Simulation summary

triclinic C6H6BrCdNO3 (P-1, triclinic), free holes by r²SCAN + spin-orbit coupling (remark: The holes are so heavy that they may hop rather than move in bands, which the calculation assumes) → S at carrier concentration 1e+18 cm⁻³ and T = 300 K 724 uV/K, S at carrier concentration 1e+19 cm⁻³ and T = 300 K 526 uV/K, S at carrier concentration 1e+20 cm⁻³ and T = 300 K 329 uV/K, S at carrier concentration 1e+21 cm⁻³ and T = 300 K 142 uV/K
monoclinic SrLa2WO7 (P2_1/c, monoclinic), conduction electrons by HSE06 + spin-orbit coupling (remark: The electrons are so heavy that they may hop rather than move in bands, which the calculation assumes) → S at carrier concentration 1e+18 cm⁻³ and T = 300 K -696 uV/K, S at carrier concentration 1e+19 cm⁻³ and T = 300 K -498 uV/K, S at carrier concentration 1e+20 cm⁻³ and T = 300 K -303 uV/K, S at carrier concentration 1e+21 cm⁻³ and T = 300 K -128 uV/K
monoclinic Na2CN2 (sodium carbodiimide) (C2/m, monoclinic), free holes by r²SCAN + spin-orbit coupling → S at carrier concentration 1e+18 cm⁻³ and T = 300 K 714 uV/K, S at carrier concentration 1e+19 cm⁻³ and T = 300 K 517 uV/K, S at carrier concentration 1e+20 cm⁻³ and T = 300 K 330 uV/K, S at carrier concentration 1e+21 cm⁻³ and T = 300 K 188 uV/K
tetragonal La2HfN2S2 (I4/mmm, tetragonal), conduction electrons by r²SCAN + spin-orbit coupling (remark: The undoped crystal's own electrons and holes change the coefficient by 10 μV/K or more up to 10¹⁸ per cm³ at 900 K, and the second set's often at heavier doping and lower temperature too. Those values hang on the gap, and on giving electrons and holes the same relaxation time. r2SCAN usually makes a gap too narrow. HSE06 gives these bands a gap of 1.62 eV) → S at carrier concentration 1e+18 cm⁻³ and T = 300 K -448 uV/K, S at carrier concentration 1e+19 cm⁻³ and T = 300 K -262 uV/K, S at carrier concentration 1e+20 cm⁻³ and T = 300 K -115 uV/K, S at carrier concentration 1e+21 cm⁻³ and T = 300 K -45 uV/K